Simulation summary

r²SCAN run on K₂InH₅ (No. 123) finished: directional harmonic mean hole mass ⟨1/m_h*⟩⁻¹ = 0.765 m₀
LDA run on Pb₃Sb₂O₈ (No. 12), (001) biaxial strain, ε = -1.5% finished: directional harmonic mean hole mass ⟨1/m_h*⟩⁻¹ = 1.317 m₀
r²SCAN run on Cd₂Zn₂Hg₂S₃Se₃ (No. 1), P1-type order, 75% pairs of dissimilar atoms finished: directional harmonic mean hole mass ⟨1/m_h*⟩⁻¹ = 0.239 m₀, total-energy difference E − E(ordered Cm) = -13.89 meV/atom